{"formula": "AgGaSe2", "sg": "P-4m2", "xc": "DFT (PBEsol)", "unit-cell volume (4 atoms) [Å³]": 97.22, "volume per atom [Å³]": 24.31}
{"formula": "TaInSe2", "sg": "P-6m2", "xc": "DFT (PBEsol)", "cell volume [Å³]": 91.60, "number of atoms in the cell": 4}
{"formula": "stannite-type Cu2ZnGeS4", "xc": "PET-MAD-S 1.6 (machine-learned potential)", "cell volume (16 atoms) [Å³]": 296.9}
{"formula": "ZnSc2SnO6", "sg": "R3", "xc": "MACE-MPA-0 (machine-learned potential)", "unit-cell volume (hexagonal axes) [Å³]": 360.4, "number of formula units Z": 3}
{"formula": "Na2ThF6", "sg": "P-31m", "xc": "HSE06 hybrid DFT", "cell volume V (9 atoms) [Å³]": 143.3}
{"formula": "Sm2Ti2O5S2", "sg": "I4/mmm", "xc": "DFT (PBE)", "cell volume [Å³]": 341.9, "number of formula units Z": 2}
{"formula": "BaRh2In", "sg": "P6_3/mmc", "xc": "r²SCAN+D3(BJ)-ATM", "conventional cell volume (8 atoms) [Å³]": 204.5}
{"formula": "GeSi5C5Sn", "sg": "P3m1", "xc": "SevenNet-l3i5 (machine-learned potential)", "unit cell volume [Å³]": 153.4, "number of atoms in the cell": 12, "volume per atom [Å³]": 12.79}
{"formula": "Ta2Nb4C3", "sg": "Cm", "xc": "r2SCAN meta-GGA", "cell volume (Z = 2) [Å³]": 252.3}
{"formula": "KNb3O8", "sg": "Cmcm", "xc": "r2SCAN meta-GGA", "unit cell volume [Å³]": 726.2, "number of atoms in the cell": 48}
{"formula": "BaMgVF6", "sg": "P-31m", "xc": "r²SCAN+U", "volume of the conventional unit cell (18 atoms) [Å³]": 279.0, "volume per atom [Å³]": 15.50}
{"formula": "ScTiFe2", "sg": "P4/mmm", "xc": "DFT (PBEsol)", "unit cell volume [Å³]": 53.82, "number of atoms in the cell": 4}